CdAlAsSe (R3m)
functional: DFT-r2SCAN
highest piezoelectric coupling k² for thickness-longitudinal vibration: 0.3 %
largest d33 over all crystal orientations: 2.0 pC/N
piezoelectric coefficient e33 along the direction of its maximum: 0.20 C m⁻²
largest thin-film transverse piezoelectric coefficient e31,f: 0.08 C m⁻²
g33,max: 21.0 mV m/N
largest ratio of the squared effective piezoelectric coefficient e31,f to the absolute permittivity: 0.1 GPa